DFT results

Compound; Symmetry; Case; Functional; Remark; Result; measured
cubic HgCd3Te4; P-43m, No. 215; La_Hg center; DFT-HSE06; further charges may be stable; "(+1/0) level relative to the valence band maximum 1.12 eV; (+1/0) level's depth below the conduction band minimum 0.00 eV"; -
rhombohedral SrMg2Au2Sn2; R-3m, No. 166; -; DFT-HSE06; -; mean atomic volume 24.0 A^3/atom; -
B4 ZnO; -; +1.2% equibiaxial strain in (10-10); DFT-r2SCAN; -; lowest Γ-point phonon frequency excluding acoustic modes (imaginary reported as negative) 91.31 cm⁻¹; -
V3Zn6Al2Ga; C2/m; -0.75% biaxial strain in the (001) plane; PBEsol+DMFT; -; "maximum PM-phase persistent d-shell moment 0.320 μB; highest instantaneous on-site magnetic moment of the d electrons 1.954 μB; quasiparticle mass enhancement factor m*/mb 1.332"; -
orthorhombic PtCuZn; Imm2, No. 44; -; DFT-r2SCAN; -; "nearest-neighbour Pt–Cu distance 2.64 Å; nearest-neighbour Cu–Zn distance 2.65 Å"; -
monoclinic Ba2WO3F4; Cc, No. 9; -; DFT-r2SCAN; -; "maximum thickness-shear electromechanical coupling coefficient k² 4.2 %; largest thin-film piezoelectric coefficient e31,f 0.55 C m⁻²; energy harvesting figure of merit in the optimum orientation 1.7 GPa"; -
monoclinic ZnBeTe2; Cm, No. 8; calculated at 600 K; r²SCAN+rVV10; -; "κph 7.1 W/(m K); κ_lat without phonon-isotope scattering 7.3 W/(m K); lattice contribution to the thermal conductivity with 100 nm grains 3.9 W/(m K); thermal diffusivity of the lattice 4.4 mm²/s; isochoric heat capacity per unit volume 1.60 MJ/(m³ K); heat-capacity-weighted anharmonic linewidth-to-frequency ratio in percent 1.7"; -
hexagonal W3MoTe8; P-6m2, No. 187; p-type transport; r²SCAN with spin–orbit coupling; The undoped crystal's own electrons and holes change the coefficient by 10 μV/K or more up to 10¹⁸ per cm³ at 600 K and up to 10¹⁹ at 900 K, and the second set's often at heavier doping and lower temperature too. Those values hang on the gap, and on giving electrons and holes the same relaxation time. r2SCAN usually makes a gap too narrow; "Seebeck coefficient α for a doping density of 1e+18/cm³ at room temperature 469 μV K⁻¹; Seebeck coefficient α for a doping density of 1e+19/cm³ at room temperature 275 μV K⁻¹; Seebeck coefficient α for a doping density of 1e+20/cm³ at room temperature 103 μV K⁻¹; Seebeck coefficient α for a doping density of 1e+21/cm³ at room temperature 33 μV K⁻¹"; -
IrSbTe; P213; -; DFT-r2SCAN; -; magnetic moment 0.00 Bohr magnetons per atom; -
triclinic C18H16CoN6O2S2; P-1, No. 2; -; r²SCAN+rVV10; -; "net moment μ_net of the free-standing layer 3 μB per formula unit; vertical distance between the top and bottom atoms of a layer 7.17 Å; repeat distance per layer in the bulk 6.52 Å; shortest interlayer contact 2.05 Å"; -
orthorhombic BiNiO3; Pnma; -; PET-OMat-S (machine-learned potential); -; mean atomic volume 12.0 A^3/atom; -
cubic HfOS(110) surface; P213, No. 198; S-terminated, with HfOS beneath; DFT-r2SCAN; -; shift of the outer S atoms toward the vacuum, relative to the slab midplane 0.06 Å; -
orthorhombic YHfRh; Imma, No. 74; -; DFT-r2SCAN; -; "ε2^inter(0.5 eV) 55; ε2^inter(0.75 eV) 40; ε2^inter(1 eV) 32; ε2^inter(1.25 eV) 25; ε2^inter(1.5 eV) 21; ε2^inter(2 eV) 21"; -
tetragonal Pd5TlSb; P4/mmm, No. 123; -; DFT-r2SCAN; -; "⟨V_Bader⟩(Pd) 17.5 Å3; ⟨V_Bader⟩(Tl) 17.7 Å3; ⟨V_Bader⟩(Sb) 18.1 Å3"; -
tetragonal HgRh2NiC; P4/mmm, No. 123; -; DFT-HSE06; -; bulk elastic modulus 228 GPa; -
Pb2HfO6; P42/mnm; -; DD-r²SCANH with spin-orbit coupling; -; theoretical band gap 2.64 eV; -
Cu3OF5; Pc; -; DFT-r2SCAN; -; magnetic moment 0.00 Bohr magnetons per atom; -
orthorhombic SrY2Se4; Cmcm, No. 63; calculated at 300 K; r²SCAN+rVV10; -; "lattice thermal conductivity κL in the a direction 2.5 W/(m K); κL,b 1.9 W/(m K); c-axis lattice thermal conductivity 1.6 W/(m K)"; -
orthorhombic Ra2CuUS5; Cmc21, No. 36; -; r²SCAN+rVV10; -; formation energy from the elements -1.75 eV atom⁻¹; -
trigonal TaMo5HTe8(10-11) surface; P31, No. 144; -; DFT-r2SCAN; -; surface formation energy 0.30 J/m²; -
tetragonal ScAuHg; P4/mmm, No. 123; -; TM; -; formation energy from the elements -0.53 eV atom⁻¹; -
cubic CaF2; Fm-3m, No. 225; applied [110]–[001] shear of +1.12%; DFT-r2SCAN; -; "lowest Γ-point phonon frequency excluding acoustic modes (imaginary reported as negative) 256.8 cm⁻¹; mean clamped-ion dielectric constant 2.192; long-wavelength index of refraction (isotropic average) 1.480"; unstrained CaF2 (fluorite, Fm-3m): electronic permittivity = 2.045, refractive index = 1.43 (at 1000 nm)
SiGe (110) covered by ScSb; -; -; r²SCAN with HSE06 band edges; this method failed its lab check; "Ec − EF at the interface 0.10 eV; EF − Ev at the interface 0.93 eV"; -
tetragonal Mg3Ga2; P4/mbm, No. 127; -; DFT-r2SCAN; -; "400–700 nm absorption cross section per volume of a sphere in water in the small-particle limit 9.9 μm²/μm³; 700–1350 nm absorption cross section per volume of a sphere in water in the small-particle limit 1.9 μm²/μm³"; -